Simulation summary

Crystal  Space group  Case  Theory  Remark  Result
triclinic K<sub>2</sub>Li<sub>2</sub>GeO<sub>4</sub>  P-1  -  DFT (r2SCAN)  -  conduction-band effective mass 0.49 mₑ
cubic CaF<sub>2</sub>  -  hydrogen-lanthanum pair (H<sub>i</sub>–La<sub>Ca</sub>)  PBE0  La_Ca–H_i(+2) is lower with its parts further apart  (2+/0) defect level above the top of the valence band 5.30 eV
tetragonal Hf<sub>4</sub>TiRu<sub>5</sub>  P4/mmm  -  DFT (r2SCAN)  -  lightness (L*) 78; CIE 1976 a* coordinate 1; CIELAB b* (+ yellow, − blue) 2; C*<sub>ab</sub> 2
monoclinic Tb<sub>2</sub>Mo<sub>3</sub>Si<sub>4</sub>  P2<sub>1</sub>/c  -  DFT (r2SCAN)  -  C46 3.1 GPa